r2SCAN predicts that MgIr7 (Fm-3m) has an interband ε2 (0.5 eV) of 170, an interband ε2 (0.75 eV) of 106, an interband ε2 (1 eV) of 58, an interband ε2 (1.25 eV) of 49, an interband ε2 (1.5 eV) of 40 and an interband ε2 (2 eV) of 29.

r2SCAN+U gives Cs2Cu3NiF10 (P-1) a site moments (Ni) of -1.73 μB.

HSE06 gives LaMnCo2 (R-3m) (remark: doubtful: it relaxed to a cell whose proportions differ from the given one's by over 8%) a lowest optical phonon at the zone centre (negative if imaginary) of 95.55 cm⁻¹.

r2SCAN+SOC predicts that BaSr2PbO5 (Immm) has a valence spin splitting of 0.00 meV, a valence spin splitting coefficient α of 0.00 eV Å, a conduction spin splitting of 0.00 meV and a conduction spin splitting coefficient α of 0.00 eV Å.

HSE06+SOC gives conduction-band electrons in Mg3MoN4 (Pmn2_1) a highest power factor over relaxation time (300 K) of 19 ×10¹⁰ W/(m K² s), a highest power factor over relaxation time (600 K) of 28 ×10¹⁰ W/(m K² s) and a highest power factor over relaxation time (900 K) of 28 ×10¹⁰ W/(m K² s).

r2SCAN gives Fe5Ga2Si (I4/mmm) a magnetic moment of 0.0 μB per atom.

r2SCAN+rVV10 gives the NaCl(100) [Fm-3m]/Ge(110) [Fd-3m] interface, fit 2 a work of separation of 0.226 J/m², a shortest distance across of 3.04 Å and an interface dipole of -0.342 eV.

r2SCAN predicts that Sc3Ni4Ge4 (Immm) has an electrons per atom (filled shells, Sc 3d) of 1.9, a band centre from the Fermi level (filled shells, Sc 3d) of -2.24 eV, an electrons per atom (filled shells, Ni 3d) of 8.9, a band centre from the Fermi level (filled shells, Ni 3d) of -2.11 eV, an electrons per atom (filled shells, Ge 4s) of 1.4 and a band centre from the Fermi level (filled shells, Ge 4s) of -9.28 eV.

r2SCAN predicts that IrPdSn2 (Pmc21) has an electrons per atom (filled shells, Ir 5d) of 8.2, a band centre from the Fermi level (filled shells, Ir 5d) of -2.73 eV, an electrons per atom (filled shells, Pd 4d) of 9.3, a band centre from the Fermi level (filled shells, Pd 4d) of -3.48 eV, an electrons per atom (filled shells, Sn 5s) of 1.4 and a band centre from the Fermi level (filled shells, Sn 5s) of -7.71 eV.

r2SCAN gives Mg8PtZn2 (C2/m) an elastic constant (C44) of 43.1 GPa, an elastic constant (C55) of 21.2 GPa, an elastic constant (C66) of 27.3 GPa, an elastic constant (C15) of -10.9 GPa, an elastic constant (C25) of -2.4 GPa and an elastic constant (C35) of 9.5 GPa.

HSE06 predicts that a (100) slab of luzonite-type In3GaAs4 (P-43m) (terminated by a half layer of In, with 2 As beneath, from the bulk band edges) has a surface ionization energy of 4.8 eV.

r2SCAN+U gives Ag2VF6 (P4_2/mnm) a gap slope with pressure of -43.9 meV/GPa, a calculated gap slope with log volume of 2.34 eV, a calculated least direct gap slope with log volume of 2.43 eV, a log moment slope with log volume of -0.17 and a hydrostatic bulk modulus of 53.4 GPa.

r2SCAN+SOC gives conduction-band electrons in HgCd5O6 (C2/m) (remark: The undoped crystal's own electrons and holes change the coefficient by 10 μV/K or more up to 10²⁰ per cm³ at 300 K, up to 10²⁰ at 600 K and up to 10²⁰ at 900 K, and the second set's often at heavier doping and lower temperature too. Those values, of which some even have their sign reversed, hang on the overlap, and on giving electrons and holes the same relaxation time. r2SCAN can close a real gap) a highest power factor over relaxation time (300 K) of 0.85 ×10¹⁰ W/(m K² s), a highest power factor over relaxation time (600 K) of 2.1 ×10¹⁰ W/(m K² s) and a highest power factor over relaxation time (900 K) of 4.4 ×10¹⁰ W/(m K² s).

r2SCAN gives Fe7Co (Immm) a magnetisation of 2.55 T and a spin polarisation at Fermi level of -57 %.

r2SCAN+rVV10 gives MoSSe monolayer (Se side down)/Ru(0001) a unrelaxed work of separation of 1.395 J/m², a spacing of 2.432 Å, a work function of the contact of 5.158 eV and a change of vacuum level on adding the sheet of 0.098 eV.

HSE06+SOC gives ZnO/Cd0.1875Zn0.8125O on In0.3125Ga0.6875N(10−10) (remark: this method failed a lab check: barrier for holes) a hole barrier from the first layer into the second of -0.0450 eV.

r2SCAN gives LiSc2Ir (Fm-3m) a plasma frequency of 4.01 eV, a rms Fermi velocity of 4.30 ×10⁵ m/s and a resistivity times mean free path of 13.2 ×10⁻¹⁶ Ω m².

r2SCAN+rVV10 predicts that the Bi4Ge3O12(110) [I-43d]/NaYS2(10-11) [R-3m] interface has a work of separation of 0.956 J/m², a shortest distance across of 2.15 Å and an interface dipole of 0.0114 eV.

r2SCAN gives PtIn8O8 (Fm-3m) a vibrational free energy (50 K) of 50 meV/atom, a vibrational free energy (100 K) of 48 meV/atom, a vibrational free energy (200 K) of 34 meV/atom, a vibrational free energy (298 K) of 12 meV/atom, a vibrational free energy (600 K) of -95 meV/atom and a vibrational free energy (1000 K) of -295 meV/atom.

r2SCAN predicts that LaBi6O4(PO4)4 (P-1) has a bulk modulus of 71 GPa.

r2SCAN predicts that Ba3CuN2O (P4/mmm) has a lowest optical phonon at the zone centre (negative if imaginary) of 62.55 cm⁻¹.

r2SCAN predicts that CuGa2AsSe2 (I-4m2) has a nearest neighbours (Cu–Se) of 2.40 Å and a nearest neighbours (Ga–As) of 2.44 Å.

r2SCAN+rVV10 gives TlSn2Br5 (I4/mcm) an energy above hull of 0.0 meV/atom, a cohesive energy of 2.97 eV/atom, a density of 5.71 g/cm³ and a formation energy with spin-orbit coupling of -0.853 eV/atom.

r2SCAN predicts that low-temperature Cu7PS6 has an electron effective mass of 0.66 electron masses.

r2SCAN gives a (100) slab of MgIn2Sn (P4mm) (MgIn-terminated, with InSn beneath) a work function of 3.7 eV.

r2SCAN predicts that CoNiCuAl (F-43m) has an electrons per atom (filled shells, Co 3d) of 7.9, a band centre from the Fermi level (filled shells, Co 3d) of -2.28 eV, an electrons per atom (filled shells, Ni 3d) of 9.0, a band centre from the Fermi level (filled shells, Ni 3d) of -1.98 eV, an electrons per atom (filled shells, Cu 3d) of 9.7 and a band centre from the Fermi level (filled shells, Cu 3d) of -3.22 eV.

r2SCAN+U predicts that MnSeO3 (Pnma) has a formation energy of -1.4 eV per atom. When MnSeO3 (amorphous) is measured, the formation enthalpy is -165.9 kcal/mol (298 K, solution calorimetry).

PBEsol predicts that Cd2Mg3ZnS2Se4 (P1) has a hole mass (harmonic mean over directions) of 0.431 m_e, a shear modulus (Hill average) of 17.57 GPa, a Young's modulus (Hill average) of 47.61 GPa, a highest zone-centre vibration of the computed cell of 347.4 cm⁻¹, an energy of mixing from CdZn2SSe2 and CdMg2SSe2 in the Imm2 structure of 4.373 meV/atom and a Poisson's ratio (Hill average) of 0.354.

PET-OMat-S (machine-learned potential) gives SiSn (Cm) (under an applied pressure of 1.5 GPa) (remark: without LO-TO splitting) a highest zone-center phonon of 451 cm⁻¹.

RS-DDH predicts that Ba2CaMgC4O12 (Pm) has a calculated band gap of 8.4 eV.

HSE06 gives NaCuGaBO4 (I-4) (constrained to the CuAgGaBO4 lattice) a calculated band gap of 2.4 eV.

r2SCAN gives Sr2CuAu3As4 (P-4m2) an interband ε2 (3 eV) of 12 and an interband ε2 (5 eV) of 7.8.